Computed values

| formula | symmetry | system | method | remark | result |
|---|---|---|---|---|---|
| BrClFrH | Pm, #6 | - | r2SCAN+rVV10 | - | principal EFG component Vzz at the Fr site 9.14 ×10²¹ V/m²; asymmetry parameter η of the Fr EFG tensor 0.37; principal EFG component Vzz at the H site 0.91 ×10²¹ V/m²; asymmetry parameter η of the H EFG tensor 0.01; magnitude of the H quadrupole coupling constant 0.063 MHz; position of the highest-frequency peak in the hydrogen NQR spectrum 0.047 MHz |
| AuBa2 | P-3m1, #164 | - | WC | - | softest optical mode frequency at q = 0 (negative if unstable) 69.54 1/cm |
| BBiS4Sn | P2_1, #4 | zirconium substitutional on bismuth (ZrBi), optimal growth conditions for forming the defect | r2SCAN+rVV10 with HSE06 band edges | - | defect formation energy of the +1 charge state for EF at the valence band edge 0.39 eV; defect formation energy of the -1 charge state for EF at the valence band edge 3.40 eV; defect formation energy of the -2 charge state for EF at the valence band edge 5.37 eV; defect formation energy of the -3 charge state for EF at the valence band edge 7.42 eV |
| Au4CoS7Sn2 | C2, #5 | - | ωB97X | not the ground state | computed band gap 6.9 eV |
| LaOSbZn | P4/nmm, #129 | gap: HSE06, wavelength: 365, period: 100, width: 30, height: 225 | Meep, on r2SCAN with the gap of HSE06 | - | extinction ratio of the wire-grid polariser at a wavelength of 365 nm 63.7 dB; wire-grid polarizer transmittance at 365 nm 36 % |
| UNi2Sn | Fm-3m | - | DFT-r2SCAN | - | imaginary part of the interband dielectric function at 3 eV 12; imaginary part of the interband dielectric function at 5 eV 13 |
| C26H24Cl2CoN4O8 | P-1, #2 | - | r2SCAN+rVV10 | - | shortest H–O bond length 0.97 angstrom; shortest N–H bond length 1.02 angstrom; shortest H–C bond length 1.08 angstrom; shortest C–O bond length 1.25 angstrom; shortest N–C bond length 1.33 angstrom; C–C nearest-neighbor distance 1.39 angstrom |
| La8Cu2Au | C2/m | - | DFT-r2SCAN | - | absorption cross section per particle volume (C_abs/V) for a small sphere immersed in water, 400 to 700 nm 19 μm²/μm³; absorption cross section per particle volume (C_abs/V) for a small sphere immersed in water, 700 to 1350 nm 3.8 μm²/μm³ |
| SSeSn | P6_3mc, #186 | antimony substitutional on sulfur (SbS), 1/8 substitution | HSE06+D3(BJ) | - | substitutional energy 2.3 eV |
| B2FeTa2 | Immm, #71 | - | DFT-r2SCAN | - | perceptual lightness L* 75; CIELAB a* (+ red, − green) 0.00; b* 5; C* value in CIELAB color space 5 |
| Nb3Mo2Ru | P4/mmm | - | DFT-PBEsol | - | softest optical mode frequency at q = 0 (negative if unstable) 84.92 1/cm; ρph(300 K) in the ab plane 13.05 uOhm cm; c-axis ρe-ph at room temperature 20.39 uOhm cm; λep 0.573; conduction-electron mean free path at room temperature 7.280 nm |
| Ca2CuMg | Cmcm, #63 | - | DFT-r2SCAN | - | imaginary part of the interband dielectric function at 3 eV 4.4; imaginary part of the interband dielectric function at 5 eV 3.0 |